Computed values

At the r2SCAN meta-GGA level, Ag1 La1 Sc2 (space group #123) shows a volume of 25.3 Å³ per atom.
According to r2SCAN+rVV10, C9H9BrO3 (space group #4) has a Bader volume averaged over C sites of 9.5 Å3, a Bader volume averaged over H sites of 6.0 Å3, a Bader volume averaged over O sites of 15.9 Å3 and a Bader volume averaged over Br sites of 34.6 Å3.